At the r2SCAN+U level, rosiaite-type manganese antimonate shows a me* of 0.33 mₑ.

At the SevenNet-0+D3(BJ) (machine-learned potential) level, ZnSrB₂O₅ (space group No. 5) shows a wavenumber of the lowest-lying optical phonon at the Brillouin zone centre (negative if imaginary) of 98.12 1/cm.

According to r2SCAN+rVV10, Mo(110) on ScPO4(100) (zircon structure) has a vertical distance across the interface of 2.03 Å.

According to DFT-r2SCAN, Zn₂Au₄CuMg (space group No. 166) has a σ_abs/V for a small spherical nanoparticle in water at λ = 400–700 nm of 17 μm²/μm³ and a σ_abs/V for a small spherical nanoparticle in water at λ = 700–1350 nm of 1.6 μm²/μm³.

According to MS1, FePd8 (space group I4/mmm) (spins ferromagnetic) (remark: doubtful: it includes the strain energy of another functional's geometry) has an E_form of -0.11 eV/atom.

According to r2SCAN+rVV10, Sc2S3-type ytterbium(III) selenide has an unscreened Drude plasma frequency ħω_p of 0.97 eV, a lowest bare plasma energy over all polarisations of 0.72 eV, a solar-weighted absorptance of an optically thick sample of 75 %, a VLT (10 nm film) of 88 % and a ⟨ε2^inter⟩ (800–2500 nm) of 11.

At the r2SCAN+rVV10 with HSE06 band edges level, aluminum nitride (11-20) [P6₃mc]/lithium zinc nitride (110) [F-43m] shows a VBM of AlN relative to LiZnN of -1.44 eV and a CBM of AlN relative to LiZnN of 2.31 eV.

At the r2SCAN+U level, triplite-type Co2(PO4)F (space group C2/c) shows a net magnetization of 0.00 μB/atom.

At the DFT-r2SCAN level, Ca2HfO4 (space group Pbam) shows a hole Fröhlich polaron binding energy of 361 meV and a Fröhlich polaron binding energy Ep (electron) of 175 meV.

At the DFT-r2SCAN level, Ni4ZnGa3 (space group P4/mmm) shows a distance between the nearest nickel and gallium atoms of 2.47 Å and a distance between the nearest nickel and zinc atoms of 2.50 Å.

According to DFT-PBEsol, Zn₂Ir₃Sr (space group No. 191) has a wavenumber of the lowest-lying optical phonon at the Brillouin zone centre (negative if imaginary) of -62.36 1/cm.

At the DFT-r2SCAN level, LaSnGe (space group Cmcm) shows a La 5d projected DOS at the Fermi level (states/eV per La atom) of 0.75, a La 4f projected DOS at the Fermi level (states/eV per La atom) of 0.11, a Sn 5s projected DOS at the Fermi level (states/eV per Sn atom) of 0.069, a Sn 5p projected DOS at the Fermi level (states/eV per Sn atom) of 0.57, a Ge 4s projected DOS at the Fermi level (states/eV per Ge atom) of 0.038 and a Ge 4p projected DOS at the Fermi level (states/eV per Ge atom) of 0.27.

According to DFT-r2SCAN, CoTh₂ (space group No. 12) has a L* of 85, a color coordinate a* of 0.00, a CIELAB b* of 2 and a C* (CIELAB color) of 2.

According to DFT-r2SCAN, RhIrCuSn (space group F-43m) has a R(450 nm) of 44 %, a R(550 nm) of 52 %, a R(633 nm) of 54 % and a R(650 nm) of 55 %.

At the r2SCAN+rVV10 level, Li₂SbBr₆ (space group No. 58) shows a DOS at EF with SOC of 0.21 per eV per atom.

At the DFT-r2SCAN level, Y₄GaCBi (space group No. 63) shows an EFG Vzz (Bi) of -21.3 ×10²¹ V/m², an EFG asymmetry (Bi) of 0.11, a magnitude of the Bi quadrupole coupling constant of 217 MHz and a highest pure quadrupole resonance frequency of bismuth of 36.2 MHz.

According to r2SCAN+rVV10, TiCa₂Na₄As₄ (space group No. 9) has an EFG Vzz (Ti) of 0.94 ×10²¹ V/m², an EFG asymmetry (Ti) of 0.91, a magnitude of the Ti quadrupole coupling constant of 5.64 MHz and a highest pure quadrupole resonance frequency of titanium of 1.10 MHz.

At the DFT-HSE06 level, CdPt₂Cr (space group No. 123) shows a net magnetization of 0.00 μB/atom.

At the r2SCAN+rVV10 level, C₂₄H₂₂CuN₄O₈ (space group No. 2) shows a distance between the nearest hydrogen and oxygen atoms of 0.99 Å, a distance between the nearest nitrogen and hydrogen atoms of 1.02 Å, a distance between the nearest hydrogen and carbon atoms of 1.08 Å, a distance between the nearest carbon and oxygen atoms of 1.22 Å, a distance between the nearest nitrogen and carbon atoms of 1.33 Å and a first-neighbor distance r(C–C) of 1.37 Å.

At the DFT-r2SCAN level, the (010) surface of BaCuO2 (space group Cmcm) (ending in O over Ba) shows a calculated electronic band gap of the surface of 0.99 eV.

According to r2SCAN+rVV10, silica(110) [I-42d] on a beryllium selenide (110) [F-43m] substrate has a shortest interatomic distance across the interface of 1.46 Å.

According to r2SCAN+rVV10, Bi₃Ga₂In₄ (space group No. 2) has an In 5s projected DOS at the Fermi level (states/eV per In atom) of 0.11, an In 5p projected DOS at the Fermi level (states/eV per In atom) of 0.23, a Ga 4s projected DOS at the Fermi level (states/eV per Ga atom) of 0.097, a Ga 4p projected DOS at the Fermi level (states/eV per Ga atom) of 0.21, a Bi 6s projected DOS at the Fermi level (states/eV per Bi atom) of 0.042 and a Bi 6p projected DOS at the Fermi level (states/eV per Bi atom) of 0.35.

According to DFT-r2SCAN, Al₅Y₄Sr (space group No. 123) has an EFG Vzz (Sr) of -3.03 ×10²¹ V/m², an EFG asymmetry (Sr) of 0.00, a magnitude of the Sr quadrupole coupling constant of 22.4 MHz and a highest pure quadrupole resonance frequency of strontium of 3.73 MHz.

According to DFT-r2SCAN, Zr₂N₂Se (space group No. 194) (temperature: 600 K) has an upper cut-off frequency enclosing 50% of the integrated spectral thermal conductivity κ(ω) of 103 1/cm and an upper cut-off frequency enclosing 90% of the integrated spectral thermal conductivity κ(ω) of 205 1/cm.